Calculated properties

orthorhombic TiW3 (space group Immm), dilute Cu impurity by r2SCAN => heat of solution of Cu 1.00 eV, heat of solution of Cu at saturation 1.35 eV, change of volume by one atom of Cu -2.6 Å³, excess of the heat at saturation over that from the element 0.35 eV
orthorhombic ScHfW3C5 (space group Pmm2), dilute Cu impurity by r2SCAN => heat of solution of Cu 3.38 eV, heat of solution of Cu at saturation 3.38 eV, change of volume by one atom of Cu 8.4 Å³, excess of the heat at saturation over that from the element 0.00 eV